Simulation summary

Cl1 S1 Sc1 (Pmmn) by rev-vdW-DF2 => E_f -2.17 eV/atom
AgNbI6 (C2221) by r2SCAN+rVV10 => E_f -0.42 eV/atom
Cu4 Li2 Na2 S5 (R-3m) by r2SCAN+rVV10 => E_f -0.82 eV/atom
Ir1 Os1 Ta1 Zn1 (F-43m) by GGA-PBE => E_f -0.36 eV/atom